Simulation summary

| Crystal | Space group | Method | Remark | Result |
|---|---|---|---|---|
| PdRb2S2 | Immm | GGA-PBEsol | - | cell volume (Z = 2) 256.0 Å³ |
| Al5AsGaN5 | P1 | GGA-PBEsol | - | cell volume (12 atoms) 146.1 Å³ |
| D03 Ta3W | - | r²SCAN | - | cell volume 279.0 Å³; number of formula units Z 4 |
| Na4Ge2Te5 | P-1 | r2SCAN+rVV10 | - | cell volume (22 atoms) 671.2 Å³ |
| HgBi2 | P-3m1 | GGA-PBEsol | - | cell volume (3 atoms) 91.62 Å³ |
| RhIn2 | I4/mcm | GGA-PBEsol | - | cell volume 234.4 Å³; number of formula units Z 4 |
| AlGa2N2P | P3m1 | r2SCAN-L | - | cell volume 82.35 Å³; number of formula units Z 1 |
| ε-NTa | P-62m | r2SCAN+SOC | - | cell volume 68.07 Å³; number of atoms in the cell 6 |
| HfSe6SnW | P1 | r2SCAN+rVV10 | - | cell volume 1817 Å³; number of atoms in the cell 72 |
| ordered Zr0.5Ti0.5O2 | I-4m2 | CHGNet 0.3.0 (machine-learned potential) | - | cell volume (12 atoms) 159.4 Å³; volume per atom 13.28 Å³ |
| AgAl2CuSe4 | I-42m | HSE | - | cell volume 371.6 Å³; number of formula units Z 2 |
| Cu2GeSe3 | C2 | GGA-PBE | - | cell volume 816.5 Å³; number of formula units Z 6; volume per atom 22.68 Å³ |
| Ag12AuIn3 | Pmmm | PET-OMAD-S (machine-learned potential) | - | cell volume 279.1 Å³; number of formula units Z 1 |
| B2CoFeLa | I-4m2 | r2SCAN+rVV10 | - | cell volume 132.7 Å³; number of atoms in the cell 10 |
| C14 Os2Y | P63/mmc | revTPSS | - | cell volume 211.4 Å³; number of atoms in the cell 12; volume per atom 17.62 Å³ |
| C2HfTa2 | Immm | r²SCAN | - | cell volume (Z = 2) 136.8 Å³ |
| S2TeZn3 | P63mc | r²SCAN | - | cell volume 269.6 Å³; number of atoms in the cell 12 |
| GaLaNi2 | Pmmn | r²SCAN | - | cell volume 145.4 Å³; number of formula units Z 2 |
| N2TaTi2W | P4mm | DFT-LDA | - | cell volume (6 atoms) 70.71 Å³ |
| MgPbSSe | P4/mmm | GGA-PBEsol | - | cell volume (Z = 1) 94.18 Å³ |
| BaBiBrO2 | I4mm | PBE+D3(BJ) | - | cell volume 228.9 Å³; number of atoms in the cell 10 |
| SeSnTe4Zn4 | Cm | DFT-LDA | doubtful | cell volume 494.0 Å³; number of formula units Z 2 |
| B14INO25V6 | R3 | r2SCAN+U | - | cell volume (hexagonal axes) 1375 Å³; number of formula units Z 3 |
| Ba2BiOPZn2 | Cm | HSE | - | cell volume (14 atoms) 343.5 Å³ |